orthorhombic MgO11P4 (space group Cmce, orthorhombic) was studied in r²SCAN, where its nearest neighbours (P–O) equals 1.45 Å and its nearest neighbours (Mg–O) equals 2.04 Å.
argyrodite-type Ag7S6Ta (space group Pc, monoclinic) was studied in r²SCAN, where its nearest neighbours (Ta–S) equals 2.29 Å and its nearest neighbours (Ag–S) equals 2.44 Å.
CaPb2TeO6 (space group P21/c) was studied in r²SCAN, where its nearest neighbours (Te–O) equals 1.93 Å, its nearest neighbours (Ca–O) equals 2.31 Å and its nearest neighbours (Pb–O) equals 2.51 Å.
Within r²SCAN+rVV10, monoclinic Ag5Cl12Sc2 (space group C2/m, monoclinic) is found to have a nearest neighbours (Sc–Cl) of 2.45 Å and a nearest neighbours (Ag–Cl) of 2.49 Å.
Zr6Co2Sn (space group Immm) was studied in r²SCAN, where its nearest neighbours (Co–Co) equals 2.51 Å, its nearest neighbours (Zr–Co) equals 2.57 Å, its nearest neighbours (Co–Sn) equals 2.92 Å and its nearest neighbours (Zr–Sn) equals 2.95 Å.
tetragonal Cl5FGeRb2 (space group I4mm, tetragonal) was studied in r²SCAN+rVV10, where its nearest neighbours (Ge–F) equals 1.79 Å, its nearest neighbours (Ge–Cl) equals 2.30 Å and its nearest neighbours (Rb–Cl) equals 3.41 Å.
Within r²SCAN, triclinic Au6CaSn (space group P-1, triclinic) is found to have a nearest neighbours (Au–Au) of 2.71 Å, a nearest neighbours (Au–Sn) of 2.76 Å and a nearest neighbours (Ca–Au) of 3.03 Å.
orthorhombic B2MnV (space group Pnma, orthorhombic) was studied in r²SCAN, where its nearest neighbours (B–B) equals 1.74 Å, its nearest neighbours (Mn–B) equals 2.03 Å and its nearest neighbours (V–B) equals 2.28 Å.
Ag2HgGeSe2S2 (space group Fmm2) was studied in r²SCAN+rVV10, where its nearest neighbours (Ge–S) equals 2.24 Å, its nearest neighbours (Ge–Se) equals 2.37 Å, its nearest neighbours (Ag–S) equals 2.50 Å and its nearest neighbours (Hg–S) equals 2.63 Å.
orthorhombic Cs5Sr (space group Cmmm, orthorhombic) was studied in r²SCAN, where its nearest neighbours (Cs–Cs) equals 5.11 Å and its nearest neighbours (Cs–Sr) equals 5.15 Å.
triclinic C12H20N12Na2NiO18 (space group P-1, triclinic) was studied in r²SCAN+rVV10, where its nearest neighbours (O–H) equals 0.97 Å, its nearest neighbours (N–H) equals 1.04 Å, its nearest neighbours (C–O) equals 1.22 Å, its nearest neighbours (C–N) equals 1.35 Å, its nearest neighbours (Ni–O) equals 1.85 Å and its nearest neighbours (Na–O) equals 2.29 Å.
monoclinic F8Hg2Ir (space group C2/m, monoclinic) was studied in r²SCAN, where its nearest neighbours (Ir–F) equals 1.91 Å and its nearest neighbours (Hg–F) equals 2.23 Å.
tetragonal AgMg2Rh (space group P4/mmm, tetragonal) was studied in r²SCAN, where its nearest neighbours (Mg–Ag) equals 2.75 Å and its nearest neighbours (Mg–Rh) equals 2.75 Å.
orthorhombic Ga9Sr3Zn2 (space group Immm, orthorhombic) was studied in r²SCAN, where its nearest neighbours (Zn–Ga) equals 2.61 Å, its nearest neighbours (Ga–Ga) equals 2.63 Å and its nearest neighbours (Sr–Ga) equals 3.20 Å.
Mo5B2As (space group I4/mcm) was studied in r²SCAN, where its nearest neighbours (B–B) equals 2.10 Å, its nearest neighbours (Mo–B) equals 2.31 Å and its nearest neighbours (Mo–As) equals 2.60 Å.
Within r²SCAN, tetragonal Co4NiZr5 (space group P4/mmm, tetragonal) is found to have a nearest neighbours (Zr–Co) of 2.77 Å and a nearest neighbours (Zr–Ni) of 2.77 Å.
Within r²SCAN+rVV10, orthorhombic AgAsK2 (space group Cmcm, orthorhombic) is found to have a nearest neighbours (Ag–As) of 2.54 Å and a nearest neighbours (K–As) of 3.38 Å.
tetragonal ordered YIn0.5Ga0.5 (space group P4/mmm, tetragonal) was studied in r²SCAN, where its nearest neighbours (Y–Ga) equals 3.10 Å and its nearest neighbours (Y–In) equals 3.28 Å.
Within r²SCAN, orthorhombic Au2Co2Zr7 (space group Imm2, orthorhombic) is found to have a nearest neighbours (Zr–Co) of 2.52 Å and a nearest neighbours (Zr–Au) of 2.85 Å.
SrGdAuTe3 (space group Cmcm) was studied in r²SCAN+rVV10, where its nearest neighbours (Au–Te) equals 2.75 Å, its nearest neighbours (Gd–Te) equals 3.12 Å and its nearest neighbours (Sr–Te) equals 3.37 Å.
monoclinic Ag2B2NiO6 (space group C2/m, monoclinic) was studied in r²SCAN+U, where its nearest neighbours (B–O) equals 1.34 Å, its nearest neighbours (Ni–O) equals 2.02 Å and its nearest neighbours (Ag–O) equals 2.36 Å.
hexagonal Al3PdY10 (space group P6_3/mmc, hexagonal) was studied in r²SCAN, where its nearest neighbours (Y–Pd) equals 2.82 Å and its nearest neighbours (Y–Al) equals 3.09 Å.
Within r²SCAN+rVV10, orthorhombic PdSb3Sr (space group Pbcm, orthorhombic) is found to have a nearest neighbours (Pd–Sb) of 2.75 Å, a nearest neighbours (Sb–Sb) of 3.01 Å and a nearest neighbours (Sr–Sb) of 3.34 Å.
hexagonal Ni3SiZr2 (space group P6_3/mmc, hexagonal) was studied in r²SCAN, where its nearest neighbours (Ni–Si) equals 2.42 Å and its nearest neighbours (Zr–Ni) equals 2.76 Å.